r²SCAN run on He1 Si6 Zr10 (P-62m, No. 189), spin-paired calculation finished: theoretical electronic band gap = 0.00 eV
HSE06 + SOC run on Hg0.4375Zn0.25Cd0.3125Se/Cd0.25Mg0.75Se0.625Te0.375 on ZnTe(001) finished: conduction band step from the first layer to the second layer = 1.412 eV, valence band step from the second layer to the first layer = 0.183 eV, theoretical bandgap of the first layer = 0.703 eV, theoretical bandgap of the second layer = 2.298 eV
r2SCAN+rVV10 run on Al2 Ga1 Te3 (C2/m, No. 12) finished: Ga root mean square displacement (1D RMSD) at 298 K = 0.124 angstrom, Al root mean square displacement (1D RMSD) at 298 K = 0.126 angstrom, Te root mean square displacement (1D RMSD) at 298 K = 0.123 angstrom
LAK run on C1 N6 Nb4 Ta3 (P3m1, No. 156), arsenic at the nitrogen position (As_N) (site 1 of 6), 16.7% As-doped finished: DOS within ~0.4 eV of E_F = 0.263 states/eV per atom